Calculated properties

HSE06 predicts that HfIn2Pt2 (space group C2/m) has a calculated energy band gap of 0.00 eV.
HSE06 gives NaMo3O8 (space group C2/m) a calculated energy band gap of 2.31 eV.
PBEsol gives Ba2Pd4Sn3Bi (space group P-4m2) a calculated energy band gap of 0.00 eV.
HSE06 predicts that Cd2P6O17 (space group P21/c) has a calculated energy band gap of 6.45 eV.
G0W0 with spin-orbit coupling gives Ca15Ge8SiO32 (space group P1) a calculated energy band gap of 4.87 eV.
GW (G₀W₀@r2SCAN) gives Sc3FeO6 (space group Cmc21) (remark: not the ground state) a calculated energy band gap of 4.01 eV.
r2SCAN predicts that HgZnTe2 (space group I-42d) has a calculated energy band gap of 0.55 eV.
HISS+SOC gives Sr2YO3 (space group P-3m1) (P-3m1 site ordering, fraction of unlike pairs = 17%) a calculated energy band gap of 0.00 eV.
HSE06 predicts that Eu6SeO12 (space group R-3) has a calculated energy band gap of 3.06 eV.
PBEsol gives InNi3Sn3 (space group Cm) a calculated energy band gap of 0.00 eV.
r2SCAN+rVV10 gives NaGdIn2Br6 (space group C2) a calculated energy band gap of 2.20 eV.
rVV10 predicts that Ga3AlBi3As (space group Pm) (keeping the Ga3AlSb3As lattice) has a calculated energy band gap of 0.00 eV.